First-principles data

- Zn<sub>3</sub>Cd<sub>2</sub>S<sub>2</sub>Se<sub>3</sub> (R3m): PET-OMAD-S (machine-learned potential) cell volume (hexagonal axes) 698.1 Å³, number of formula units Z 3
- MgCdHg4S6 (Cm): PBEsol cell volume 596.7 Å³, number of formula units Z 2, volume per atom 24.86 Å³
- indium gold antimonide InAu<sub>2</sub>Sb<sub>3</sub> (P3m1): r²SCAN cell volume 358.6 Å³, number of formula units Z 2, volume per atom 29.88 Å³
- Pd-Cu-Al compound Pd<sub>2</sub>CuAl (I4/mmm): r²SCAN cell volume (8 atoms) 108.6 Å³
- Al2Se2Te (Immm): HSE06 cell volume 237.9 Å³, number of atoms in the cell 10, volume per atom 23.79 Å³
- monoclinic hafnium oxide: PBE cell volume (12 atoms) 141.9 Å³, volume per atom 11.83 Å³
- Zn<sub>3</sub>Be<sub>3</sub>S<sub>4</sub>Te<sub>2</sub> (P3m1): HSE06 cell volume (Z = 1) 237.1 Å³, volume per atom 19.76 Å³
- SnIn<sub>2</sub>Si<sub>3</sub>O<sub>11</sub> (P1): r2SCAN+D3(BJ) cell volume (Z = 1) 237.5 Å³, volume per atom 13.97 Å³
- zinc-blende boron antimonide: PBEsol cell volume 142.7 Å³, number of atoms in the cell 8
- lutetium iron germanide LuFeGe<sub>2</sub> (Cmcm): HSE06 cell volume (Z = 4) 274.9 Å³
- ScPdAg (I4mm): PBEsol cell volume (6 atoms) 103.0 Å³, volume per atom 17.16 Å³
- Hf-Mn-Co-Sn compound HfMnCoSn (F-43m): BEEF-vdW cell volume (Z = 4) 244.3 Å³
- PdAl2 (P-62m): MEAM (force field) cell volume (9 atoms) 126.4 Å³
- tungsten hexachloride (P-31m): BEEF-vdW cell volume 210.4 Å³, number of formula units Z 1
- Ni-Ga-Al compound Ni<sub>3</sub>GaAl (R-3m): r²SCAN cell volume (hexagonal axes, 30 atoms) 345.0 Å³
- Cd<sub>5</sub>BeS<sub>2</sub>Te<sub>4</sub> (P3m1): PBEsol cell volume 347.1 Å³, number of atoms in the cell 12
- palladium nickel sulfide Pd<sub>3</sub>NiS<sub>8</sub> (R-3m): HSE06+D3 cell volume (hexagonal axes, 36 atoms) 680.0 Å³
- nickel monoboride (Cmcm): r²SCAN cell volume 63.18 Å³, number of atoms in the cell 8
- Sc-Ru-Fe compound Sc<sub>3</sub>Ru<sub>2</sub>Fe (P4/mmm): PBEsol cell volume (Z = 1) 94.27 Å³
- Zr<sub>4</sub>HfC<sub>2</sub>N<sub>3</sub> (R-3m): PBEsol cell volume (hexagonal axes, Z = 3) 365.1 Å³, volume per atom 12.17 Å³
- magnesium metagermanate (P2<sub>1</sub>/m): HSE06+D3 cell volume (10 atoms) 121.4 Å³, volume per atom 12.14 Å³
- barium lead titanium oxide BaPbTi<sub>2</sub>O<sub>6</sub> (Amm2): PBEsol cell volume 250.1 Å³, number of atoms in the cell 20
- radium lead telluride Ra<sub>5</sub>Pb<sub>2</sub>Te<sub>4</sub> (R-3m): optB86b-vdW cell volume (hexagonal axes) 1468 Å³, number of formula units Z 3
- lead germanide PbGe<sub>3</sub> (C2/m): PBE cell volume (16 atoms) 458.6 Å³, volume per atom 28.66 Å³